Computed values

| formula | space group | case | theory | remark | result |
|---|---|---|---|---|---|
| rhombohedral SrSn₃Br₈ | R3̄m, no. 166 | - | r²SCAN+rVV10 | - | average electron effective mass 0.64 m0 |
| tetragonal SmMn₂Si₂ | I4/mmm, no. 139 | - | r2SCAN | - | single-crystal elastic constant C11 187 GPa; single-crystal elastic constant C12 43.4 GPa; single-crystal elastic constant C13 53.2 GPa; single-crystal elastic constant C33 171 GPa; single-crystal elastic constant C44 76.0 GPa; single-crystal elastic constant C66 64.3 GPa |
| single-layer zirconium diselenide supported on ruthenium(0001) | - | - | r²SCAN+rVV10 | - | work of separation without relaxation 1.64 J m⁻²; interlayer spacing at the contact 2.29 angstrom; contact work function 5.01 eV; E_vac(with sheet) − E_vac(without sheet) 0.0611 eV |
| Pm3̄n trichromium silicide (110)/Fm3̄m copper(111), coincidence cell 2 | - | - | r²SCAN+rVV10 | - | work of separation 3.94 J m⁻²; minimum atom–atom distance between film and substrate 2.30 angstrom; CPD -0.696 eV |
| tetragonal CrGeSbO₆ | P4₂nm, no. 102 | T/K = 300 | r²SCAN+U | - | 3rd-order/2nd-order force ratio in percent for thermal displacements with classical statistics 12; 4ph percentage of the scattering rate of heat-carrying modes 2; off-diagonal contribution to lattice thermal conductivity in percent 1 |
| tetragonal HoCo₂B₂ | I4/mmm, no. 139 | - | r2SCAN | - | Re εr at 633 nm wavelength 2.6; imaginary permittivity ε″ at 633 nm 17 |
| tetragonal CaYRhPd | P4mm, no. 99 | - | r2SCAN | - | unscreened plasma frequency 3.20 eV; root-mean-square Fermi velocity 4.95 ×10⁵ m/s; resistivity–mean free path product (ρλ) 27.0 ×10⁻¹⁶ Ω m²; lowest plasma frequency ωp 2.67 eV; maximum plasma energy ħω_p 4.05 eV; resistivity scaling figure of merit ρλ for the best axis 19.0 ×10⁻¹⁶ Ω m² |
| rhombohedral HfCu₈Au₃ | R3m, no. 160 | - | r2SCAN | - | Re εr at 633 nm wavelength -4.6; imaginary permittivity ε″ at 633 nm 19 |
| La3TeI7 | P3m1 | - | r²SCAN+rVV10 | - | electric field gradient Vzz at La 2.34 ×10²¹ V/m²; La-site field-gradient asymmetry parameter 0.05; La quadrupolar coupling magnitude 11.7 MHz; maximum lanthanum nuclear quadrupole resonance (NQR) frequency 2.50 MHz; electric field gradient Vzz at Te 2.97 ×10²¹ V/m²; Te-site field-gradient asymmetry parameter 0.00 |
| YbCoGe2 | Cmcm | - | r2SCAN | - | worst-axis ρ0λ 18.9 ×10⁻¹⁶ Ω m² |
| monoclinic ZrIr | P2₁/m, no. 11 | - | r2SCAN | - | R(450 nm) 51 %; R(550 nm) 51 %; R(633 nm) 55 %; R(650 nm) 55 % |
| orthorhombic NbVO₅ | Pnma, no. 62 | Vac_{O} center, Wyckoff site 4a, x = 0, y = 0, z = 0 | r²SCAN with HSE06 band edges | further charges may be stable; The perfect crystal gains by a distortion that a defect or a carrier set off in another calculation, so it is probably unstable at 0 K, and these numbers are for the undistorted form | unpaired-spin count for q = +2 0.00; unpaired-spin count for q = +1 1 |
| rhombohedral PtSe | R3m, no. 160 | - | optB88-vdW | without LO-TO splitting | highest Γ-point phonon frequency 228 cm⁻¹ |
| ZrCo4Ni | F-43m | - | r2SCAN | - | small-sphere absorption in water over the 400–700 nm range 12 μm²/μm³; small-sphere absorption in water over the 700–1350 nm range 3.8 μm²/μm³ |
| orthorhombic tantalum(V) nitride | Cmcm, no. 63 | Mo_{Ta} center, on the 8f position with (x, y, z) = (0, 0.13, 0.56) | r²SCAN with HSE06 band edges | - | ZPL position for hole capture by a center of charge 0 1.78 eV; lattice reorganization energy λ (h⁺ capture, initial q = 0) 0.46 eV; ⟨ħω⟩ (h⁺ capture, initial q = 0) 72 meV; lower-bound estimate of the Huang–Rhys parameter S for hole trapping in charge state 0 6.4; classical hole capture barrier from the configuration coordinate diagram (initial charge 0) 0.93 eV; vertical emission energy for radiative hole capture by the 0 state 1.31 eV |
| monoclinic TiTeSe₄ | C2/m, no. 12 | - | r²SCAN+rVV10 | - | valence band DOS mass 0.23 m0; hole effective density of states (Nv) at 300 K 2.7e+18 per cm³; energy separation between the two highest valence bands 0.72 eV |
| tetragonal MnFeCo₂ | P4/mmm, no. 123 | - | r2SCAN | - | bulk elastic modulus 205 GPa |
| tetragonal BeZnGe₂As₄ | I4̄, no. 82 | under +6.75% shear between [100] and [001] | PET-MAD-S 1.6+D3(BJ) (machine-learned potential) | - | frequency of the lowest Γ-point optical mode (negative values denote imaginary frequencies) 91.20 cm⁻¹ |
| trigonal K₂InScS₄ | P3̄m1, no. 164 | - | HSE06 | - | elastic stiffness coefficient c33 91.39 GPa; elastic stiffness coefficient c44 25.34 GPa; Poisson's ratio (Voigt–Reuss–Hill average) 0.258; polycrystalline longitudinal sound velocity 5.257 km/s; aggregate shear-wave velocity VS 3.000 km/s; Debye temperature derived from elastic moduli 346.6 K |
| rhombohedral Tl₂CdSnO₆ | R3, no. 146 | - | r2SCAN | - | electron effective mass mn* (density of states) 0.13 m0; CB effective density of states at 300 K 1.2e+18 per cm³; energy of the next conduction band above the lowest one 3.65 eV; mh* 3.3 m0; valence band DOS mass 5.1 m0; hole effective density of states (Nv) at 300 K 2.9e+20 per cm³ |
| orthorhombic Sc₃HfAs₄ | Cmmm, no. 65 | - | r2SCAN | - | As 4p-band center vs. EF (occupied states) -3.42 eV |
| MgZn2-type EuMg₂ | - | - | r2SCAN | - | Re εr at 633 nm wavelength -11; imaginary permittivity ε″ at 633 nm 9.5 |
| rhombohedral Na₂InSbCl₆ | R3, no. 146 | - | r²SCAN+rVV10 | - | valence-band hole effective mass within the ab plane 1.4 m0; hole mass parallel to the c-axis 2.1 m0 |
| amorphous ZrMoN (atomic ratio Zr:Mo:N = 50:38:12) | - | - | r2SCAN | a learned potential made the glass; some cells are partly ordered | mass per unit volume 7.63 g/cc |